Computed values

With r2SCAN+U, we obtain for MnTaWO₆ in P4₂nm a number of electrons in occupied 2p states per O atom of 5.0 and an oxygen 2p band centre (filled states only, valence band top at zero) of -4.24 eV.
With r2SCAN+rVV10, we obtain for Cs₂WSe₄ in Pnma a number of electrons in occupied 5p states per Cs atom of 6.0, a cesium 5p band centre (filled states only, valence band top at zero) of -7.68 eV, a number of electrons in occupied 5d states per W atom of 4.7, a number of electrons in occupied 4p states per Se atom of 4.6 and a selenium 4p band centre (filled states only, valence band top at zero) of -1.73 eV.
With r2SCAN, we obtain for Sr₆NiAu₂ in R3̄ a number of electrons in occupied 3d states per Ni atom of 9.2, a Ni 3d-band center vs. E_F (occupied states) of -1.24 eV, a number of electrons in occupied 5d states per Au atom of 9.9 and an Au 5d-band center vs. E_F (occupied states) of -4.83 eV.
Calculations on Co3FeSe4 in Cm with r2SCAN yield a number of electrons in occupied 3d states per Co atom of 7.6, a Co 3d-band center vs. E_F (occupied states) of -2.73 eV, a number of electrons in occupied 3d states per Fe atom of 6.5, a Fe 3d-band center vs. E_F (occupied states) of -3.52 eV, a number of electrons in occupied 4p states per Se atom of 4.7 and a Se 4p-band center vs. E_F (occupied states) of -3.78 eV.